HSEsol predicts that Mg3Ti2O7 (P-1, #2) has a unit cell volume (12 atoms) of 130.9 Å³ and a volume per atom of 10.91 Å³.